compound & space group & method & remark & result \\
\hline
Ba2HFBr2 & P-4m2 & PBEsol & - & elastic constant C$_{13}$ 30.21 GPa; elastic constant C$_{33}$ 49.20 GPa; elastic constant C$_{44}$ 19.17 GPa; polycrystalline Poisson's ratio ν (Hill average) 0.294; longitudinal sound velocity v$_{l}$ (polycrystalline) 3.510 km/s; isotropic aggregate V$_{S}$ 1.897 km/s \\
ordered Ga$_{0.625}$Al$_{0.375}$P & R3m & PBEsol & - & elastic constant C$_{13}$ 42.85 GPa; elastic constant C$_{33}$ 171.5 GPa; elastic constant C$_{44}$ 44.21 GPa; polycrystalline Poisson's ratio ν (Hill average) 0.255; empirical Vickers hardness estimate 7.562 GPa; longitudinal sound velocity v$_{l}$ (polycrystalline) 6.626 km/s \\
VFe$_{2}$Ni$_{5}$ & I4/mmm & PBEsol & doubtful & elastic constant C$_{13}$ 172.2 GPa; elastic constant C$_{33}$ 330.9 GPa; elastic constant C$_{44}$ 149.7 GPa; maximum local spin moment 2.413 μB; polycrystalline Poisson's ratio ν (Hill average) 0.291; longitudinal sound velocity v$_{l}$ (polycrystalline) 6.413 km/s \\
AgMgAsS$_{4}$ & I$\bar{4}$ & PBEsol & - & elastic constant C$_{13}$ 25.66 GPa; elastic constant C$_{33}$ 39.69 GPa; elastic constant C$_{44}$ 20.28 GPa; polycrystalline Poisson's ratio ν (Hill average) 0.284; longitudinal sound velocity v$_{l}$ (polycrystalline) 3.991 km/s; isotropic aggregate V$_{S}$ 2.191 km/s \\
TaPd$_{2}$ & I4/mmm & HSE06 & - & elastic constant C$_{13}$ 154.2 GPa; elastic constant C$_{33}$ 379.8 GPa; elastic constant C$_{44}$ 90.31 GPa; polycrystalline Poisson's ratio ν (Hill average) 0.356 \\
SrCrGe & P4/nmm & PBEsol & not the ground state & elastic constant C$_{13}$ 31.97 GPa; elastic constant C$_{33}$ 37.92 GPa; elastic constant C$_{44}$ 29.10 GPa; maximum local spin moment 2.630 μB; polycrystalline Poisson's ratio ν (Hill average) 0.221; longitudinal sound velocity v$_{l}$ (polycrystalline) 4.020 km/s \\